Simulation summary

We ran PBEsol on silica (space group C2221) (applied [100]–[010] shear of +3.6%) and found that its static dielectric constant κ is 4.0. Experimentally, unstrained SiO2 (amorphous) has a static permittivity of 3.9 (298 K).